DFT results

| crystal | space group | theory | EFG V_zz (Cr) [×10²¹ V/m²] | Cr-site field-gradient asymmetry parameter | Cr NQCC (absolute value) [MHz] | highest Cr NQR frequency [MHz] | EFG V_zz (Te) [×10²¹ V/m²] | Te-site field-gradient asymmetry parameter |
|---|---|---|---|---|---|---|---|---|
| trigonal SmCrTeO6 | P-31c | r²SCAN+U | 0.94 | 0.02 | 3.40 | 1.70 | 2.98 | 0.04 |